compound; space group; theory; result
Tl2Te; C2/c; HSEsol; "unit cell volume 4289 Å³; number of formula units Z 44"
TiNiCo2Si2; P21/c; DFT (PBEsol); "unit cell volume (Z = 4) 283.4 Å³; volume per atom 11.81 Å³"